First-principles data

According to GGA-PBEsol, Sr<sub>3</sub>In (P4/mmm) has a (ρλ)_avg over directions of 22.14 10⁻¹⁶ Ω m², an ab-plane ρ × λ of 23.07 10⁻¹⁶ Ω m², a c-axis resistivity scaling figure of merit (ρ<sub>0λ</sub>) of 20.48 10⁻¹⁶ Ω m², a ν<sub>H</sub> of 0.257, a v<sub>L</sub> (polycrystal) of 2.937 km s⁻¹ and a shear sound speed (polycrystalline) of 1.679 km s⁻¹.

According to GGA-PBEsol, TiAuAl (P-6m2) has a (ρλ)_avg over directions of 12.74 10⁻¹⁶ Ω m², an ab-plane ρ × λ of 19.27 10⁻¹⁶ Ω m², a c-axis resistivity scaling figure of merit (ρ<sub>0λ</sub>) of 7.594 10⁻¹⁶ Ω m², a ν<sub>H</sub> of 0.296, a v<sub>L</sub> (polycrystal) of 4.990 km s⁻¹ and a shear sound speed (polycrystalline) of 2.684 km s⁻¹.

According to GGA-PBEsol, ZrNbP2 (R3m) has a (ρλ)_avg over directions of 12.59 10⁻¹⁶ Ω m², an ab-plane ρ × λ of 13.86 10⁻¹⁶ Ω m², a c-axis resistivity scaling figure of merit (ρ<sub>0λ</sub>) of 10.64 10⁻¹⁶ Ω m², a ν<sub>H</sub> of 0.292, a v<sub>L</sub> (polycrystal) of 6.728 km s⁻¹ and a shear sound speed (polycrystalline) of 3.649 km s⁻¹.

According to GGA-PBEsol, MoPtNi<sub>2</sub> (I-4m2) has a (ρλ)_avg over directions of 9.763 10⁻¹⁶ Ω m², an ab-plane ρ × λ of 7.795 10⁻¹⁶ Ω m², a c-axis resistivity scaling figure of merit (ρ<sub>0λ</sub>) of 19.72 10⁻¹⁶ Ω m², a ν<sub>H</sub> of 0.325, a v<sub>L</sub> (polycrystal) of 5.610 km s⁻¹ and a shear sound speed (polycrystalline) of 2.856 km s⁻¹.